First-principles data

DFT (r2SCAN) predicts that SrCr2O7 (strontium dichromate) in P42/nmc has a convex hull distance ΔE_hull of 0.0 meV per atom, a cohesive energy of the solid of 5.07 eV per atom and a D_calc of 3.38 g/cc.

DFT (r2SCAN) gives PrB2O4Cl in P-1 an occupation n_3p per Cl atom of 5.5 and an occupied Cl 3p band center relative to the valence band maximum of -1.11 eV.

DFT (r2SCAN) predicts that RuMoNb6 in Pm-3 has a R at λ = 450 nm of 65 %, a R at λ = 550 nm of 68 %, a R at λ = 633 nm of 66 % and a R at λ = 650 nm of 66 %.

PET-OMat-S (machine-learned potential) gives NiRuMo in P21/m an E_form of -0.04 eV per atom.